PBE run on MgCuAsCl (I-4m2) finished: cell volume (16 atoms) = 326.0 Å³, volume per atom = 20.37 Å³
PBE run on TaNbC₂ (P4/mmm, #123) finished: cell volume = 44.98 Å³, number of formula units Z = 1
rev-vdW-DF2 run on HgGaCl₄ (P-1, #2) finished: unit-cell volume (12 atoms) = 323.9 Å³
r²SCAN run on B2C2O7 (R32) finished: unit-cell volume (hexagonal axes, Z = 9) = 990.0 Å³
HSE06 run on TiNb (Imma, #74) finished: unit-cell volume = 139.5 Å³, number of formula units Z = 4, volume per atom = 17.44 Å³
PBE run on Cs₂CoS₂ (Ibam, #72) finished: unit-cell volume = 643.8 Å³, number of formula units Z = 4
r2SCAN-L run on Hf₂CP (P6₃/mmc, #194) finished: unit cell volume (Z = 2) = 121.1 Å³
PBE+D3(BJ) run on SbSeS (C2/m) finished: conventional cell volume = 577.4 Å³, number of formula units Z = 8